First-principles data

crystal & symmetry & method & remark & net magnetic moment [μB per formula unit] \\
\hline
yttrium zirconium oxide (Y$_{4}$Zr$_{3}$O$_{12}$) & P$\bar{1}$, #2 & r2SCAN & - & 0.00 \\
BiAm3O3 & C2/m & r2SCAN & - & 18.47 \\
Th3P4-type Th$_{3}$As$_{4}$ & - & r2SCAN+rVV10 & - & 0.00 \\
Pd-Ni compound Pd$_{5}$Ni & P4/mmm, #123 & PBEsol & - & 2.35 \\
Mo1 S2 Se2 V1 & P$\bar{6}$m2, #187 & r2SCAN+rVV10 & the magnetic order is undecided & 1.00 \\
H3 Hf3 N1 & R3m, #160 & r2SCAN & - & 0.00 \\
potassium bismuth zirconium sulfide (KBiZrS$_{4}$) & Pmma, #51 & r2SCAN+rVV10 & - & 0.00 \\
As1 Cl1 Co2 O4 & P4/nmm, #129 & r2SCAN & - & 0.00 \\
calcium niobium fluoride (CaNbF$_{7}$) & Imma, #74 & HSE06 & - & 0.00 \\
rubidium magnesium oxide (Rb$_{2}$MgO$_{2}$) & Ibam, #72 & r2SCAN & - & 0.00 \\
thallium silver uranium chloride (TlAg2UCl8) & P-1 & r2SCAN+U & - & 1.00 \\
ruthenium lead hydride (RuPb$_{2}$H$_{6}$) & Fm$\bar{3}$m, #225 & r2SCAN & - & 0.00 \\